{"formula": "K6Fe2O5", "sg": "Cm", "xc": "r2SCAN meta-GGA", "magnetic moment per formula unit [μB]": 0.00}
{"formula": "Rh4Co5", "sg": "I4/mmm", "xc": "DFT (PBEsol)", "magnetic moment per formula unit [μB]": 9.08}
{"formula": "Tl7AgTi8W8O40F8", "sg": "Cm", "xc": "r2SCANh", "magnetic moment per formula unit [μB]": 0.00}
{"formula": "Mg3CdMn2O6", "sg": "Cm", "xc": "DFT (PBEsol)", "remark": "another spin order may be lower", "magnetic moment per formula unit [μB]": 9.91}
{"formula": "β-MoB2", "sg": "R-3m", "xc": "r2SCAN+rVV10", "magnetic moment per formula unit [μB]": 0.00}
{"formula": "Sr2GeMnO6", "sg": "P-3m1", "xc": "r2SCAN+rVV10", "remark": "not the ground state", "magnetic moment per formula unit [μB]": 3.0}
{"formula": "Heusler FeCo2Si", "xc": "PW91", "magnetic moment per formula unit [μB]": 5.16}
{"formula": "double perovskite La2NiIrO6", "xc": "r2SCAN meta-GGA", "magnetic moment per formula unit [μB]": 3.0}
{"formula": "Rb3SbTe3Se", "sg": "R3m", "xc": "r2SCAN+rVV10", "magnetic moment per formula unit [μB]": 0.00}
{"formula": "Co3Zn", "sg": "R-3m", "xc": "DFT-LDA", "remark": "another spin order may be lower", "magnetic moment per formula unit [μB]": 4.20}
{"formula": "CoAg", "sg": "P4/nmm", "xc": "PBEsol+SOC", "remark": "another spin order may be lower", "magnetic moment per formula unit [μB]": 1.65}
{"formula": "Sr3Ga4O9", "sg": "P-1", "xc": "r2SCAN meta-GGA", "magnetic moment per formula unit [μB]": 0.00}